Calculated properties

[r2SCAN] Mn2Pd4InSn (R-3m, no. 166): spin polarisation of the current = 34 %, lowest plasma frequency of any direction = 5.87 eV, highest plasma frequency of any direction = 6.47 eV, resistivity times mean free path = 10.7 10⁻¹⁶ Ω m², resistivity times mean free path, along the best axis = 10.1 10⁻¹⁶ Ω m², resistivity times mean free path, along the worst axis = 12.2 10⁻¹⁶ Ω m²